Simulation summary

r2SCAN meta-GGA predicts that Ta5CrFe4 (P4/mmm, no. 123) has a unscreened plasma energy of free electrons of 4.07 eV, a least unscreened plasma energy over polarisations of 3.16 eV, a lowest plasmon of 21.60 eV, a sunlight absorbed by an opaque piece of 42 %, a daylight through a 10 nm film of 16 % and a width of hyperbolic range of 0.00 eV. r2SCAN meta-GGA gives ordered Hf1.5Zr0.5Mn (P4/mmm, no. 123) a unscreened plasma energy of free electrons of 3.11 eV, a least unscreened plasma energy over polarisations of 2.34 eV, a lowest plasmon of 16.90 eV, a plasmonic quality −ε1/ε2 at 633 nm of 0.27, a sunlight absorbed by an opaque piece of 39 % and a daylight through a 10 nm film of 26 %.